Crystal	Symmetry	Method	Result
Cl2KO4Sb3	No. 38	r2SCAN+rVV10	shear modulus G 29 GPa; elastic modulus 73 GPa
ScSrTe4Y	No. 10	r2SCAN+rVV10	shear modulus G 23.4 GPa; elastic modulus 57.8 GPa; lateral contraction ratio ν 0.23; density 5.08 g/cm3; bulk modulus 35.6 GPa; AU 0.69
SSe2Sn3	No. 71	r2SCAN+rVV10	shear modulus G 32.2 GPa; elastic modulus 81.3 GPa; lateral contraction ratio ν 0.26; density 5.83 g/cm3; bulk modulus 57.4 GPa; AU 2.3
CoCu8O24Ta6Zn	No. 148	r2SCAN+U	shear modulus G 93 GPa; elastic modulus 241 GPa
Li5BiMgSn5O16	C2221	r2SCAN meta-GGA	shear modulus G 60 GPa; elastic modulus 148 GPa
GaMg8Rh2	No. 12	r2SCAN meta-GGA	shear modulus G 29.7 GPa; elastic modulus 76.6 GPa; lateral contraction ratio ν 0.29; density 3.87 g/cm3; bulk modulus 60.2 GPa; AU 2.4
Hg4(HF)(OH)4F4	P21	r2SCAN+rVV10	shear modulus G 12 GPa; elastic modulus 31 GPa
Cr2TiN2H	P-3m1	r2SCAN meta-GGA	shear modulus G 116 GPa; elastic modulus 282 GPa